crystal	symmetry	theory	result
NbSe2	P63/mmc	vdW-DF3-opt2	cell volume 127.7 Å³; number of formula units Z 2
Li3Ti8B18	P-6m2	r2SCAN+rVV10	cell volume 270.3 Å³; number of formula units Z 1
B3AsPSb	Cm	LDA	cell volume 169.1 Å³; number of formula units Z 2
Co5Nb	Cmmm	SevenNet-l3i5 (machine-learned potential)	cell volume V 141.9 Å³; number of atoms in the cell 12
Al7Ce2	Imma	r²SCAN	unit cell volume 729.4 Å³; number of atoms in the cell 36
AuLiS	Fddd	r²SCAN	volume of the conventional unit cell (Z = 16) 914.9 Å³
W3VTa2	P4/mmm	r2SCAN+SOC	cell volume V 96.24 Å³; number of atoms in the cell 6; volume per atom 16.04 Å³
Pd15Mg4Y	P4/mmm	r²SCAN	conventional cell volume 312.2 Å³; number of atoms in the cell 20
quartz (SiO2)	P3221	PET-OMAD-S (machine-learned potential)	unit cell volume (Z = 3) 116.0 Å³
Pr2Ge2O7	Fd-3m	r²SCAN	cell volume 1069 Å³; number of atoms in the cell 88
NiRu	P4/nmm	SevenNet-0 (machine-learned potential)	unit-cell volume 48.85 Å³; number of atoms in the cell 4; volume per atom 12.21 Å³
HfSiTe	P4/nmm	GGA-PBEsol	unit cell volume 125.9 Å³; number of formula units Z 2
AlGa2Ni2	P-3m1	LDA	volume of the unit cell (Z = 1) 65.24 Å³
Rh7Mg4P6	Im-3m	r²SCAN	volume of the unit cell (Z = 2) 483.5 Å³
PuGe2	C2/c	MACE-MPA-0 (machine-learned potential)	unit cell volume (Z = 4) 261.0 Å³; volume per atom 21.75 Å³
Al3Ga2IrSc3	P-62m	PET-OMat-S (machine-learned potential)	unit cell volume (Z = 1) 160.5 Å³; volume per atom 17.83 Å³
Be4TcC3	R-3m	r²SCAN	volume of the conventional unit cell (hexagonal axes, 24 atoms) 182.9 Å³
SnCdTeO6	P312	HSE	volume of the conventional unit cell (Z = 1) 116.6 Å³; volume per atom 12.96 Å³
SrNa4CS	P-6m2	PET-MAD-S 1.6 (machine-learned potential)	unit cell volume 163.1 Å³; number of formula units Z 1
chalcopyrite-type SnZnSb2	-	GGA-PBE	unit cell volume 523.6 Å³; number of formula units Z 4
SnSi2O6	C222	r²SCAN	conventional cell volume 291.0 Å³; number of formula units Z 2
MnP-type FeP	Pnma	MACE-MPA-0 (machine-learned potential)	volume of the conventional unit cell (8 atoms) 85.17 Å³
CaAl2Si2-type Cd2BaAs2	-	GGA-PBEsol	conventional cell volume (5 atoms) 133.6 Å³
Pd2NiCo	I4/mmm	r²SCAN	cell volume V (Z = 2) 104.2 Å³
Ba2CuWO6	Fm-3m	GGA-PBEsol	volume of the conventional unit cell (Z = 4) 525.8 Å³; volume per atom 13.14 Å³
AgCuSr2P2	P-6m2	GGA-PBEsol	unit-cell volume (Z = 1) 128.4 Å³
ZnSO4·7H2O	P212121	GGA-PBE	unit-cell volume (Z = 4) 1000 Å³
Hg3IrTm4	P4/mmm	r²SCAN	cell volume V (Z = 1) 181.9 Å³
KAsP2O7	P-1	r²SCAN	cell volume V (22 atoms) 346.1 Å³; volume per atom 15.73 Å³
TaYO4	P-4m2	GGA-PBEsol	cell volume V (6 atoms) 67.40 Å³; volume per atom 11.23 Å³
GaAgTeSe	I212121	r²SCAN	cell volume (Z = 4) 443.0 Å³
AlGa2BSb4	P3m1	GGA-PBEsol	cell volume V 207.0 Å³; number of atoms in the cell 8